First-principles data

## MnWBr5 in C2221
r2SCAN+U+rVV10 results
total spin moment: 8.00 μB per formula unit

## MnFeNi6 in P4/mmm
DFT-PBEsol results
total magnetic moment: 9.78 μB/formula unit

## Li9Zn2P2F7 in Cmcm
DFT-r2SCAN results
M_tot per f.u.: 0.00 μ_B

## Li3SbS4 in P-43n
DFT-r2SCAN results
total magnetic moment per formula unit: 0.00 μB

## Zn2SnO2 in P2/m
r2SCAN+rVV10 results
magnetic moment: 0.00 μB per formula unit

## Ba2GeP2 in P2_1/c
DFT-HSE06 results
total magnetic moment: 0.00 μB/formula unit

## forsterite (Mg2SiO4) in Pnma
DFT-r2SCAN results
net moment per formula unit: 0.00 μB

## MoMn3B4 in Pm
DFT-PBEsol results
total magnetic moment: 5.61 μB/formula unit

## Cs2VF2I4 in I4/mmm
DFT-r2SCAN results
remark: another spin order may be lower
total spin moment: 1.00 μB per formula unit

## Mn3Ir in Pm-3m
DFT-PBEsol results
remark: doubtful
magnetic moment: 0.80 μB per formula unit

## YNiGe in Pnma
DFT-r2SCAN results
net magnetic moment: 0.00 μB/formula unit

## ErMo2Al4C in I4/mmm
DFT-r2SCAN results
remark: 4f moments left out
magnetic moment: 0.00 μB per formula unit

## Mg5ZnN4 in Pmmn
r2SCAN+rVV10 results
magnetic moment per formula unit: 0.00 μB

## Cu2WO6 in P-1
DFT-r2SCAN results
magnetic moment per formula unit: 0.50 μB

## MgMn5Cr(PO4)6 in P1
r2SCAN+U results
magnetic moment: 1.00 μB per formula unit

## U2Ir2Ge3Sb in Immm
DFT-PBE results
net magnetic moment: 1.8 μB per formula unit